Calculations on NbHf3O8 (P-4m2, No. 115) ((001)-plane biaxial strain: -2.25%) with r2SCAN meta-GGA (remark: doubtful) yield a strain energy of 23.00 meV/atom.
With DFT (PBEsol), we obtain for BaCsF3 (R3c, No. 161) an average volume per atom of 24.3 Å3/atom.
Calculations on a dilute Bi solute in Sc3PtSi3 (Pnma) with r2SCAN meta-GGA (remark: it replaces Si; with a chemical potential of -1.2 eV for the replaced atom) yield a ΔH_sol (elemental solute reference) of 0.31 eV.
Calculations on RuRa2F8 (C2/m, No. 12) with r2SCAN meta-GGA yield an electron effective mass for density of states calculations of 36 m_e, an effective density of states in the conduction band at 300 K of 5.5e+21 cm⁻³, an E(next same-spin CB) − E(lowest CB) of 0.01 eV, a hole density-of-states effective mass of 22 m_e, a Nv at 300 K of 2.6e+21 cm⁻³ and an energy separation to the next valence band of the same spin of 0.72 eV.
With r2SCAN+rVV10, we obtain for Ba2CaO2I2 (I4/mmm) an electron effective mass for density of states calculations of 0.93 m_e, an effective density of states in the conduction band at 300 K of 2.2e+19 cm⁻³, an E_CB2 − E_CB1 of 0.00 eV, an effective hole mass of 1.6 m_e, a hole density-of-states effective mass of 3.1 m_e and a Nv at 300 K of 1.4e+20 cm⁻³.
Calculations on Co3FeP4O16 (Pm, No. 6) with HSE06 hybrid DFT yield a highest Fe on-site moment magnitude within atom-centered spheres of 4.01 μB, a highest Co on-site moment magnitude within atom-centered spheres of 3.07 μB and a highest O on-site moment magnitude within atom-centered spheres of 0.14 μB.
With r2SCAN meta-GGA, we obtain for a Pd7Ni3(510) slab (C2/m, No. 12) (outermost layer Pd7Ni3, subsurface Pd7Ni3) an outward displacement of the outermost Ni atoms relative to the slab centre of -0.09 Å.
Calculations on SrSb2F12 (C2, No. 5) with r2SCAN+rVV10 yield an in-plane electron mass of 0.86 m_e, an electron effective mass for density of states calculations of 0.82 m_e, an effective density of states in the conduction band at 300 K of 1.8e+19 cm⁻³, an E_CB2 − E_CB1 of 0.75 eV, an effective hole mass of 21 m_e and an in-plane mh* of 15 m_e.
With r2SCAN+rVV10 with HSE06 band edges, we obtain for an Er-for-In substitution in ordered CuIn0.5Al0.5Te2 (I-42m, No. 121) (in the growth environment that most promotes this defect) a charge-state 0 formation energy (EF at the VB maximum) of 1.14 eV.
With r2SCAN meta-GGA, we obtain for Sn43Cs6H6 (R32, No. 155) a mass density of 5.27 g/cm³, a formation energy ΔEcp relative to the most competing phases of 47 meV/atom and a cohesive energy of 2.97 eV per atom.
Calculations on AlNi4Mn (C2/m, No. 12) with r2SCAN meta-GGA (remark: metallic, and in good metals electrons carry most of the heat) yield a Pugh's ductility index (B/G) of 2.36, a longitudinal wave velocity of 6.05 km/s, a transverse sound velocity of 3.15 km/s, an average acoustic velocity of 3.52 km/s, a T_Debye of 467 K and a minimum lattice thermal conductivity of 1.4 W/m-K.
Calculations on ZrGeTeSe3 (Cmc21) with HSE06 + SOC yield a thermoelectric power of the undoped crystal at 600 K of 22 μV K⁻¹ and a thermoelectric power of the undoped crystal at 900 K of 24 μV K⁻¹.
Calculations on TaBa3RbO6 (R-3c, No. 167) with r2SCAN meta-GGA yield a calculated VBM–CBM gap of 4.05 eV.
With r2SCAN meta-GGA, we obtain for Sc5ZnGa4 (P4/mmm) a real part of the dielectric constant at a wavelength of 633 nm of -1.3 and an ε″(633 nm) of 26.
Calculations on gallium antimonide (110) with a Gd3Si5 overlayer with r2SCAN with HSE06 band edges (remark: this method failed a lab check: a barrier's change between two contacts on one III–V crystal; this method failed a lab check: a barrier's change between two nitrides or other such compounds on Si or Ge; 4f levels left out) yield an electron injection barrier of 0.126 eV and a hole injection barrier of 0.412 eV.
With sX-LDA, we obtain for PbS (Amm2) (+1.5% biaxial strain in the (001) plane, other dimensions held) a calculated direct band gap of 0.956 eV. As measured, unstrained PbS (rocksalt, Fm-3m) has a smallest direct gap of 0.41 eV (300 K).
With PET-MAD-S 1.6 (machine-learned potential), we obtain for Ga2Sc2Y3N7 (R-3m, No. 166) a frequency of the lowest Γ-point optical mode (negative values denote imaginary frequencies) of 59.51 cm⁻¹.
Calculations on RhPtNiO6 (P-31c, No. 163) with r2SCAN+U yield a main component Vzz of the EFG tensor at O of -7.69 ×10²¹ V/m², an O quadrupolar asymmetry parameter ηQ of 0.53, a magnitude of the O quadrupole coupling constant of 4.76 MHz and a highest-frequency O NQR line of 1.36 MHz.
With r2SCAN meta-GGA, we obtain for PdFe2Ti3 (P4/mmm, No. 123) a lattice parameter a of 2.891 Å, a c of 9.807 Å, a mass density of 7.327 g/cm³, an average nearest-neighbor distance of 2.576 Å, a shortest center-to-vertex distance in the Pd coordination polyhedron of 2.797 Å and a distance from palladium to the furthest atom in its first coordination sphere of 2.891 Å.
Calculations on a neutral vacant S site (next to 5 Sn and 1 Sr) in SnSrS2 (Pmn21, No. 31) (vs. pure elements, 32 atoms/cell) with HSE06 hybrid DFT yield a formation energy E_f of 2.61 eV.
With HSE06 hybrid DFT, we obtain for Se on the Zn site in Zn3Te2Se (Cc, No. 9) (site 4a: 0.03 0.42 0.02) (remark: further charges may be stable) a (+1/+2) defect level above the top of the valence band of 0.04 eV, a (+1/+2) defect level below the bottom of the conduction band of 2.19 eV, a (0/+1) defect level above the top of the valence band of 0.35 eV, a (0/+1) defect level below the bottom of the conduction band of 1.88 eV, a (-2/0) defect level above the top of the valence band of 1.38 eV and a (-2/0) defect level below the bottom of the conduction band of 0.85 eV.
Calculations on PtHgCl6 (C2/m, No. 12) (uniaxially strained by -1.5% along [001]) with rVV10 yield a calculated direct band gap of 1.168 eV.
With r2SCAN meta-GGA, we obtain for Ag4BaSe3 (Cmcm, No. 63) a stiffness coefficient c44 of 8.7 GPa, a stiffness coefficient c55 of 1.7 GPa and a stiffness coefficient c66 of 11.4 GPa.
Calculations on CaMnCoGe2 (I-4m2) with r2SCAN + SOC yield a magnetization due to electron spin of 0.31 T.